According to r2SCAN meta-GGA, As1 Bi1 Ni1 in No. 31 has a ratio of absorption cross-section to particle volume for a small sphere suspended in water at wavelengths of 400 to 700 nm of 12 μm²/μm³ and a ratio of absorption cross-section to particle volume for a small sphere suspended in water at wavelengths of 700 to 1350 nm of 3.8 μm²/μm³. At the r2SCAN+rVV10 with HSE06 band edges level, RbIO3(11-20) on HgCdO2(100) shows a valence-band offset (RbIO3 minus HgCdO2) of -0.82 eV and a conduction-band offset (RbIO3 minus HgCdO2) of 0.92 eV. At the r2SCAN meta-GGA level, Rb6OsF12 in R-3 shows an energy above the hull (EAH) of 89 meV atom⁻¹, an energy of cohesion of 3.70 eV per atom, a ρ of 3.34 g/cc and a ΔEf with SOC of -2.480 eV per atom. At the r2SCAN+rVV10 level, C24H24N10O2Pd in No. 2 shows a number of 4d electrons per palladium atom in filled states of 8.6, a mean energy of the filled palladium 4d states measured from the valence band edge of -2.20 eV, a number of 2p electrons per carbon atom in filled states of 2.6, a mean energy of the filled carbon 2p states measured from the valence band edge of -5.77 eV, a number of 2p electrons per oxygen atom in filled states of 5.0 and a mean energy of the filled oxygen 2p states measured from the valence band edge of -4.65 eV. At the r2SCAN+U level, Ba3 F2 Mn2 O14 V4 in No. 12 (remark: without LO-TO splitting) shows a highest Γ-point phonon frequency of 918 cm^-1. According to SevenNet-l3i5 (machine-learned potential), Te-site Bi (BiTe) (6-fold site) in O9 Te4 in No. 148 (on 1 of 8 sublattice sites) (remark: doubtful: it includes the strain energy of another functional's geometry) has a substitution energy of 1.30 eV. According to r2SCAN meta-GGA, As3 Cr2 in No. 12 has a d ln M/d ln V of 0.95 and a bulk modulus (K) of 84.3 GPa. According to MACE-MPA-0 (machine-learned potential), SrMgTl2 in Fm-3m has an atomic volume of 29.2 Å³ per atom. At the r2SCAN meta-GGA level, Ca1 Mg4 Sn2 in No. 136 shows a ratio of absorption cross-section to particle volume for a small sphere suspended in water at wavelengths of 400 to 700 nm of 12 μm²/μm³ and a ratio of absorption cross-section to particle volume for a small sphere suspended in water at wavelengths of 700 to 1350 nm of 3.9 μm²/μm³. According to DFT (PBEsol), Au2 C1 Co1 Mg1 in No. 123 has an average DOS within approximately ±0.2 eV of the Fermi level of 0.621 states/eV per atom, a spin polarisation near the Fermi level of -34.99 %, an arithmetic mean of the Voigt and Reuss shear moduli of 32.40 GPa, a Hill-averaged Young's modulus of 90.71 GPa, an elastic stiffness c11 of 249.0 GPa and an elastic stiffness c12 of 97.75 GPa. At the r2SCAN meta-GGA level, La3CoSn in Pm-3m (remark: metallic, and in good metals electrons carry most of the heat) shows a bulk/shear modulus ratio of 2.10, a longitudinal sound velocity vL of 3.58 km s⁻¹, a transverse sound velocity of 1.93 km s⁻¹, a mean sound velocity vm of 2.16 km s⁻¹, a θ_Debye of 208 K and a minimum lattice thermal conductivity κ_min of 0.43 W/(m K). At the r2SCAN+rVV10 level, CsInNbCl6 in C2/c shows a density of states effective mass for electrons of 6.1 m_e, a conduction band effective density of states Nc at 300 K of 3.7e+20 per cm³, an energy of the next same-spin conduction band above the lowest conduction band of 0.00 eV, an opposite-spin CB edge relative to the overall CB minimum of 0.47 eV, an effective hole mass of 5.1 m_e and a density-of-states mass md* for holes of 4.5 m_e.